Simulation summary

Crystal & Space group & System & Method & Result \\
\hline
Pd5Au & P4/mmm, tetragonal & - & PBEsol+DMFT & maximum long-time d-shell magnetic moment in the paramagnetic phase 0.154 μ_B; max. instantaneous d moment 0.740 μ_B; quasiparticle mass enhancement factor m*/m_b 1.269 \\
(001) WPt2 surface & Cmcm, orthorhombic & 4.5 Å slab & GGA-PBEsol & surface energy 2.25 J/m² \\
(100) rock-salt YAs surface & Fm-3m, cubic & - & GGA-PBEsol & WF 4.09 eV \\
hexagonal Li3P & P63/mmc & Zn on Li's site, site 2b at 0 0 0.25, in the growth that favours it most & r2SCAN with HSE06 band edges & E_form (E_F at midgap) -0.17 eV \\
Li6TePo2 & Immm, orthorhombic & - & GGA-PBEsol & bulk modulus B 25 GPa \\
SrCa6Ag2 & C2/m & - & r²SCAN & elastic constant C46 1.5 GPa \\
Ba5V3O12Cl apatite & - & 300 K & r²SCAN & cubic force at classical thermal amplitudes (% of harmonic) 16; percentage contribution of four-phonon processes to the scattering of heat-carrying phonons 12; tunnelling contribution as a percentage of thermal conductivity 29 \\
NaPdPb & Fmmm, orthorhombic & - & r²SCAN & average volume of sodium atoms by Bader partitioning 10.3 Å^3; average volume of palladium atoms by Bader partitioning 24.8 Å^3; average volume of lead atoms by Bader partitioning 31.9 Å^3 \\
In2Se3-tet on arsenene & - & - & r2SCAN+rVV10 with HSE06 band edges & electron barrier from arsenene into In2Se3-tet -0.397 eV \\
VPt5Ge & P4/mmm & - & r2SCAN with spin–orbit coupling & μ₀M_spin 0.14 T \\
Nb4C2SbAs & P-6m2, hexagonal & - & r²SCAN & elastic constant C11 309 GPa; elastic constant C12 112 GPa; elastic constant C13 152 GPa; elastic constant C33 322 GPa; elastic constant C44 129 GPa \\
CsEuPSe4 & P2_1/m, monoclinic & - & r2SCAN+rVV10 & bulk modulus B 18 GPa \\